Calculated properties

## monoclinic C$_{2}$H$_{5}$N$_{3}$S$_{2}$ in P2$_{1}$
r2SCAN+rVV10 results
calculated band gap: 2.39 eV